{"compound": "MnFeNi₂", "space_group": "No. 119", "method": "MEAM (force field)", "remark": "not the ground state", "unit cell volume [Å³]": 92.75, "number of atoms in the cell": 8}
{"compound": "HfZrSiGeO₈", "space_group": "No. 119", "method": "PBEsol", "conventional cell volume [Å³]": 268.4, "number of atoms in the cell": 24, "volume per atom [Å³]": 11.18}
{"compound": "CrMoF₆", "space_group": "No. 148", "method": "PBE", "unit-cell volume (hexagonal axes) [Å³]": 335.8, "number of atoms in the cell": 24}
{"compound": "Ac₃BiO", "space_group": "No. 221", "method": "r2SCAN+rVV10", "conventional cell volume [Å³]": 146.8, "number of atoms in the cell": 5}